At the r2SCAN level, Lu2RuO5 (space group P21/c) (remark: the magnetic order is undecided) shows a net magnetic moment of 2.0 μB/formula unit. According to r2SCAN, Ga6FeTb2 (space group Fm-3m, no. 225) (remark: 4f moments left out) has a net magnetic moment of 2.24 μB/formula unit. According to HSEsol, Rb2I4O11 (space group P6_3, no. 173) has a net magnetic moment of 0.00 μB/formula unit. According to r2SCAN, Au2Na4O (space group I4/mmm, no. 139) has a net magnetic moment of 0.00 μB/formula unit.